r2SCAN with HSE06 band edges run on BaSnF6 (R-3, #148), Sb atom occupying a Sn lattice site, at the chemical potential limit most favorable to the defect finished: energy of formation for net charge +1 with the electron chemical potential at the VBM = -4.99 eV, energy of formation for net charge -1 with the electron chemical potential at the VBM = 6.25 eV
r2SCAN with HSE06 band edges run on Cs2HfF6 (P-3m1), interstitial F, in the growth that favours it most (remark: further charges may be stable) finished: energy of formation for net charge +1 with the electron chemical potential at the VBM = 0.45 eV, energy of formation for net charge 0 with the electron chemical potential at the VBM = 0.33 eV, energy of formation for net charge -1 with the electron chemical potential at the VBM = 4.63 eV
r2SCAN with HSE06 band edges run on double perovskite Ba2InTaO6, Ta vacancy, at the chemical potential limit most favorable to the defect finished: energy of formation for net charge -4 with the electron chemical potential at the VBM = 14.56 eV, energy of formation for net charge -5 with the electron chemical potential at the VBM = 16.68 eV
r2SCAN with HSE06 band edges run on Ba2InGaO5 (Imma), Ga vacancy, in the growth that favours it most finished: energy of formation for net charge +3 with the electron chemical potential at the VBM = 2.83 eV, energy of formation for net charge +2 with the electron chemical potential at the VBM = 2.22 eV, energy of formation for net charge +1 with the electron chemical potential at the VBM = 2.12 eV, energy of formation for net charge 0 with the electron chemical potential at the VBM = 2.53 eV, energy of formation for net charge -2 with the electron chemical potential at the VBM = 5.23 eV, energy of formation for net charge -3 with the electron chemical potential at the VBM = 6.78 eV